First-principles data

According to PBE, orthorhombic TaIrB (Pnma, no. 62) has a formation energy from the elements of -0.60 eV atom⁻¹.